Calculated properties

With Stillinger-Weber (force field), we obtain for Cd2Hg4TeS3Se2 in P1 a volume of the conventional unit cell of 327.4 Å³ and a number of formula units Z of 1. With PET-OMat-S (machine-learned potential), we obtain for L10 PdZn in P4/mmm a conventional cell volume of 28.91 Å³, a number of atoms in the cell of 2 and a volume per atom of 14.46 Å³.